First-principles data

According to r²SCAN, CdHgZn2O4 [R3m] has a unit-cell volume (hexagonal axes) of 338.0 Å³, a number of formula units Z of 3 and a volume per atom of 14.08 Å³.